First-principles data

crystal & symmetry & case & theory & result \\
\hline
AlInP$_2$ (100) (P$\bar{4}$m2) [zincblende (110)] grown on BaTiO$_3$ (110) (P4mm) & - & - & r²SCAN+rVV10 & work of separation W$_{sep}$ 1.70 J/m²; minimum atom–atom distance between film and substrate 1.82 Å; interface dipole potential step ΔV 2.26 eV \\
MgRuSn$_4$ & I4/mcm & - & r2SCAN meta-GGA & intrinsic resistivity at 300 K 33 μΩ cm \\
L12 CrPt$_3$ & - & (100) surface, CrPt termination above 2 Pt and CrPt & r2SCAN meta-GGA & work function Φ 5.0 eV \\
NaAg$_2$RuBr$_8$ & P2/m & - & r²SCAN+rVV10 & electric field gradient V$_{zz}$ at Ru 10.2 ×10²¹ V/m²; Ru quadrupolar asymmetry parameter η$_Q$ 0.91; abs(C$_Q$) for Ru 114 MHz; highest Ru NQR frequency 30.6 MHz \\
PdCu$_4$Au & F$\bar{4}$3m & - & r2SCAN meta-GGA & CIELAB lightness L* 85; a* coordinate in CIELAB color space -5; CIE b* 4; C* 7 \\
CsRbTl2Hg2S4 & P2 & +1% biaxial strain in the (001) plane, other dimensions held & r2SCAN meta-GGA & calculated direct band gap 1.892 eV \\
Fr2KScCl6 & Fm-3m & - & HSE06+BSE & lowest direct exciton binding energy 1.991 eV; first bright exciton energy E$_X$ 4.166 eV; optical absorption threshold at 10 per micron 4.083 eV; R at 589 nm 8.102 %; refractive index at a wavelength of 589 nm 1.796 \\
K2TeBr6 & I4/m & - & r2SCAN meta-GGA & formation energy per atom -1.3 eV per atom \\
Ba3O & Cmme & - & r²SCAN+rVV10 & mean atomic volume 54 Å3/atom \\
BaCa3Au2 & C2/m & - & r2SCAN meta-GGA & Ba 5d projected DOS at the Fermi level (states/eV per Ba atom) 0.98; Ca 3d projected DOS at the Fermi level (states/eV per Ca atom) 0.51; Au 5d projected DOS at the Fermi level (states/eV per Au atom) 0.029 \\
CaSnB2S6 & R-3 & - & r2SCAN meta-GGA & elastic stiffness C11 116 GPa; elastic stiffness C12 42.5 GPa; elastic stiffness C13 36.5 GPa; elastic stiffness C33 63.2 GPa; elastic stiffness C44 22.6 GPa; elastic stiffness C14 5.0 GPa \\
NiAl$_2$O$_4$ & P4$_1$22 & (001) surface, half a layer of Al termination above NiAlO$_4$ & r²SCAN+U & γ$_{surf}$ 1.9 J/m² \\
Sr$_2$IrPdO$_6$ & P$\bar{1}$ & neutral strontium monovacancy, 30-atom cell, μ$_i$ = μ$_i$(pure element) & r2SCAN meta-GGA & defect formation energy 8.0 eV \\
GaAlAsP & R3m & - & Boltzmann equation in r²SCAN & relative coherence contribution to the lattice thermal conductivity at room temperature (BTE, r2SCAN) 0.13 %; lattice thermal conductivity anisotropy ratio κ$_{max}$/κ$_{min}$ at room temperature (BTE, r2SCAN) 1.14; worst-direction phonon thermal conductivity k$_{ph}$ at room temperature (Boltzmann transport, r2SCAN) 45.46 W/m-K; r2SCAN average phonon linewidth-to-frequency ratio at room temperature 0.5 %; isotropic average of the lattice thermal conductivity tensor at room temperature (Boltzmann transport, r2SCAN meta-GGA) 49.66 W/m-K \\
Ta2NbTe6 & C2/m & - & r²SCAN+rVV10 & imaginary part of the interband dielectric function at 0.5 eV 34; imaginary part of the interband dielectric function at 0.75 eV 19; imaginary part of the interband dielectric function at 1 eV 11; imaginary part of the interband dielectric function at 1.25 eV 7.9; imaginary part of the interband dielectric function at 1.5 eV 8.0; imaginary part of the interband dielectric function at 2 eV 12 \\
Y6GeSe4 & Cmcm & - & r²SCAN+rVV10 & Y 4d projected DOS at the Fermi level (states/eV per Y atom) 0.81; Ge 4s projected DOS at the Fermi level (states/eV per Ge atom) 0.011; Ge 4p projected DOS at the Fermi level (states/eV per Ge atom) 0.097; Se 4p projected DOS at the Fermi level (states/eV per Se atom) 0.069 \\